SnIn<sub>2</sub>MgO<sub>6</sub>(10-14) slab [R3, No. 146]; DFT (r2SCAN) (remark: may be polar); surface formation energy: 1.44 J/m2